Calculated properties

La8Ga2Sb in C2/m, 121Sb Mössbauer effect; r²SCAN; isomer shift against InSb (Sb): 1.16 mm/s; quadrupole coupling (Sb): 2.13 mm/s; field gradient Vzz (Sb): -4.87 ×10²¹ V/m²; field gradient's asymmetry (Sb): 0.75